Calculated properties

| crystal | space group | method | lifetime of electrons at 2 eV by G0W0 [fs] | inelastic mean free path of electrons at 2 eV by G0W0 [nm] | inelastic mean free path of electrons at 5 eV by G0W0 [nm] | lifetime of holes at 2 eV by G0W0 [fs] | inelastic mean free path of holes at 2 eV by G0W0 [nm] |
|---|---|---|---|---|---|---|---|
| Sr₄MgIn₃ | R3̄m | G0W0@r²SCAN | 6.1 | 2.3 | 0.8 | 2.5 | 1.5 |
| HfTaN₂ | P4/mmm | G0W0@r²SCAN | 6.1 | 4.2 | 1.2 | 5.0 | 5.2 |
| Mg₄Pt₂Cd | R3̄m | G0W0@r²SCAN | 7.2 | 7.3 | 1.86 | 7.7 | 4.4 |
| Sr₃Pd₂ | I4/mmm | G0W0@r²SCAN | 4.1 | 1.5 | 0.5 | 11.4 | 2.6 |
| V₃B₂ | P4/mbm | G0W0@r²SCAN | 10.7 | 2.6 | 0.6 | 7.0 | 1.6 |
| Ba₄Zn₃Ga | Pmm2 | G0W0@r²SCAN | 3.0 | 1.0 | 0.41 | 1.7 | 0.5 |
| TiNiH₃ | Cmcm | G0W0@r²SCAN | 2.5 | 0.5 | 0.2 | 4.4 | 0.6 |